Computed values

In2SiTe5 in Imm2 by r2SCAN → net moment 0.00 μB per atom
scandium aluminum nitride (ScAlN2) in P3m1, no. 156 by PBEsol → density 3.396 g/cm³, mean distance to the nearest neighbour 1.939 Å, lattice constant a 3.326 Å, lattice constant c 5.102 Å, mean distance from the Al site to its 4 nearest neighbours 1.954 Å
InLiP2Se6 in P-31c, no. 163 by r²SCAN+rVV10 → density 4.55 g/cm³, energy above competing phases -30 meV/atom, cohesive energy 3.29 eV/atom
As2S2Sc3Ti in P4/mmm, no. 123 by r2SCAN → volume 18.6 Å³ per atom